Calculated properties

DFT (r2SCAN) predicts that La3Rh2Ga2 (Pbcm) has an energy above hull of 0.0 meV/atom, a cohesive energy of 4.87 eV/atom, a states at Fermi level of 0.50 per eV per atom, an unenhanced Sommerfeld coefficient of 8.26 mJ/(mol K²) and a density of 7.69 g/cm³.

DFT (r2SCAN) predicts that tetragonal Zr$_{2}$SiAs$_{3}$ (P$\bar{4}$m2) has an energy above hull of 33 meV/atom, a cohesive energy of 5.01 eV/atom, a states at Fermi level of 0.26 per eV per atom, an unenhanced Sommerfeld coefficient of 3.72 mJ/(mol K²) and a density of 6.49 g/cm³.

DFT (r2SCAN) gives SrIrAl (P4/nmm) an energy above hull of 33 meV/atom, a cohesive energy of 4.83 eV/atom, a states at Fermi level of 0.36 per eV per atom, an unenhanced Sommerfeld coefficient of 2.55 mJ/(mol K²), a density of 7.51 g/cm³ and a formation energy with spin-orbit coupling of -0.636 eV/atom.

DFT (r2SCAN) gives hexagonal SmRu$_{3}$B$_{2}$ (P6/mmm) an energy above hull of 22 meV/atom, a states at Fermi level of 0.60 per eV per atom, an unenhanced Sommerfeld coefficient of 8.40 mJ/(mol K²) and a density of 9.93 g/cm³.